First-principles data

* Nb3Hg in Pm-3n: PBE mean density of states in a window of roughly ±0.4 eV centred on E_F 1.276 states/eV per atom
* Be8SeS7 in F-43m: PBEsol ω_max(Γ) of the simulation cell 659.9 1/cm, mixing energy relative to BeSe and BeS in the F-43m structure 7.629 meV/atom
* Ba3Ca3GaBi2 in P-62m: r2SCAN volume 37.9 Å3/atom
* InAlTe2 in I4/mcm: r²SCAN+rVV10 volume 30.3 Å3/atom